Calculated properties

CrRh3 (P63/mmc), (0001) face, 8.4 Å thick by DFT (PBEsol) => density of states within about 0.2 eV of the Fermi level 1.337 states/eV per atom, spin polarisation near the Fermi level 2.86 %, largest spin moment on one atom 1.234 μB
Ta2MoO6 (P-31m) by PBEsol+U => density of states within about 0.2 eV of the Fermi level 0.386 states/eV per atom, spin polarisation near the Fermi level 18.66 %, largest spin moment on one atom 2.197 μB
Sc2Pt4AlGe (Amm2), (010) face, 8.8 Å thick by optB88-vdW => density of states within about 0.2 eV of the Fermi level 0.440 states/eV per atom
Cu7Al3 (C2/m), (100) face, 19.2 Å thick by HISS => density of states within about 0.2 eV of the Fermi level 0.222 states/eV per atom
Co2AlGe (P4/mmm) by optB88-vdW => density of states within about 0.2 eV of the Fermi level 0.399 states/eV per atom, mean Fermi velocity 4.533 10⁵ m/s, spin polarisation near the Fermi level 22.42 %, largest spin moment on one atom 0.630 μB
L12 Pt3Ag (Pm-3m), uniaxial strain ∥ [110]: +2%, transverse dimensions constant by optB86b-vdW => density of states within about 0.2 eV of the Fermi level 0.968 states/eV per atom, mean Fermi velocity 4.028 10⁵ m/s, energy relative to the unstrained cell 5.630 meV/atom, uniaxial stress, positive in tension 5.631 GPa
TiNiGa (P-62m), (10-10) face, 17.4 Å thick by DFT (PBEsol) => density of states within about 0.2 eV of the Fermi level 0.780 states/eV per atom
Ta2WSiC4 (P3m1), (0001) in-plane biaxial strain of +1.5% by DFT (PBEsol) => density of states within about 0.2 eV of the Fermi level 0.502 states/eV per atom, energy relative to the unstrained cell 4.866 meV/atom, mean in-plane stress, positive in tension 4.244 GPa